First-principles data

[HISS] RbLi2F3 (space group I4/mmm), (100) face, 9.6 Å slab: surface EA = 0.69 eV
[DFT (r2SCAN)] NbN (space group I41md), (001) surface, ending in N over Nb, from the bulk band edges: surface EA = 4.79 eV